Computed values

LaP3O9 in Cc; r²SCAN shifted to the HSE06 gap; refractive index in the long-wavelength limit 1.53; ε∞ 2.35; real refractive index (589 nm) 1.54; double refraction at long wavelengths 0.015; optical anisotropy Δn (589 nm) 0.016; constringence 75 [experimental value: LaP3O9 (amorphous): refractive index 1.6 (at 546.1 nm)]